monoclinic Cd2 Cu1 Ga1 S4 in Cm; r2SCAN; molar heat capacity at constant volume at 50 K 63.2 J/(mol K); molar heat capacity at constant volume at 100 K 115.2 J/(mol K); molar heat capacity at constant volume at 200 K 166.4 J/(mol K); molar heat capacity at constant volume at 298 K 183.2 J/(mol K); molar heat capacity at constant volume at 600 K 195.2 J/(mol K); molar heat capacity at constant volume at 1000 K 197.6 J/(mol K)
hexagonal P1 Pt1 Tb1 in P6̄m2; r2SCAN (remark: 4f levels left out); distance to the convex hull 0.0 meV per atom; density of states at the Fermi energy 0.37 per eV per atom; bare electronic specific heat coefficient γ 2.64 mJ/(mol K²); calculated density 11.17 g/cm3; E_form (SOC) -1.512 eV per atom
monoclinic C4 Ca3 Ru1 in C2/m; r2SCAN; distance to the convex hull 65 meV per atom; energy of cohesion 5.54 eV per atom; density of states at the Fermi energy 0.05 per eV per atom; bare electronic specific heat coefficient γ 0.88 mJ/(mol K²); calculated density 3.52 g/cm3
tetragonal Mn3 Mo1 Ti2 in P4/mmm, (110) slab, 4.2 Å thick film; PBEsol+DMFT; γ 70.32 mJ/(mol K²)
CuAl; r2SCAN; volume change on formation from the elements 0.0821 %; ΔHf -46.0 kJ/mol; formation energy relative to competing phases -6.4 kJ/mol; E-modulus 196 GPa; bulk modulus B 127 GPa; modulus of rigidity (G) 79 GPa
orthorhombic Cr1 Ni6 Rh1 in Fmmm; r2SCAN; distance to the convex hull 65 meV per atom; energy of cohesion 4.58 eV per atom; density of states at the Fermi energy 1.15 per eV per atom; bare electronic specific heat coefficient γ 21.76 mJ/(mol K²); calculated density 9.30 g/cm3
BaPdZn11 in C2/m; r2SCAN; distance to the convex hull 98 meV per atom; energy of cohesion 1.90 eV per atom; density of states at the Fermi energy 0.41 per eV per atom; bare electronic specific heat coefficient γ 12.5 mJ/(mol K²); calculated density 7.36 g/cm3
monoclinic Ni1 Pd3 Zn1 in C2/c; r2SCAN; distance to the convex hull 60 meV per atom; energy of cohesion 3.92 eV per atom; density of states at the Fermi energy 0.74 per eV per atom; bare electronic specific heat coefficient γ 8.75 mJ/(mol K²); calculated density 10.65 g/cm3
cubic Co7 Pt1 in Fm3̄m; PBEsol+DMFT; γ 145.28 mJ/(mol K²)
cubic Al4 Co3 Rh1 in Im3̄m; PBEsol+DMFT; γ 8.568 mJ/(mol K²)
Sc4Ag2AuIn in R-3m; r2SCAN; distance to the convex hull 9 meV per atom; energy of cohesion 3.97 eV per atom; density of states at the Fermi energy 0.69 per eV per atom; bare electronic specific heat coefficient γ 12.96 mJ/(mol K²); calculated density 7.21 g/cm3; E_form (SOC) -0.522 eV per atom
Ca3Mg4Pd4 in Immm; r2SCAN; distance to the convex hull 49 meV per atom; energy of cohesion 3.25 eV per atom; density of states at the Fermi energy 0.40 per eV per atom; bare electronic specific heat coefficient γ 10.2 mJ/(mol K²); calculated density 4.48 g/cm3
tetragonal Co1 Ge4 Ir3 La2 in P4̄m2; r2SCAN; distance to the convex hull 35 meV per atom; energy of cohesion 5.71 eV per atom; density of states at the Fermi energy 0.55 per eV per atom; bare electronic specific heat coefficient γ 13.0 mJ/(mol K²); calculated density 10.8 g/cm3; E_form (SOC) -0.753 eV per atom
tetragonal Sc1 Y2 Zn2 in P4/mbm; r2SCAN; distance to the convex hull 60 meV per atom; energy of cohesion 3.31 eV per atom; density of states at the Fermi energy 0.82 per eV per atom; bare electronic specific heat coefficient γ 9.65 mJ/(mol K²); calculated density 4.94 g/cm3
NdGa3(BO3)4 in R32; r2SCAN; molar heat capacity at constant volume at 50 K 36 J/(mol K); molar heat capacity at constant volume at 100 K 112 J/(mol K); molar heat capacity at constant volume at 200 K 236 J/(mol K); molar heat capacity at constant volume at 298 K 310 J/(mol K); molar heat capacity at constant volume at 600 K 420 J/(mol K); molar heat capacity at constant volume at 1000 K 466 J/(mol K)
tetragonal Co2 Si2 Zr1 in I4/mmm; r2SCAN; vibrational entropy at 50 K 4.0 J/(mol K); vibrational entropy at 100 K 24.0 J/(mol K); vibrational entropy at 200 K 71.0 J/(mol K); vibrational entropy at 298 K 110.0 J/(mol K); vibrational entropy at 600 K 189.0 J/(mol K); vibrational entropy at 1000 K 251.0 J/(mol K)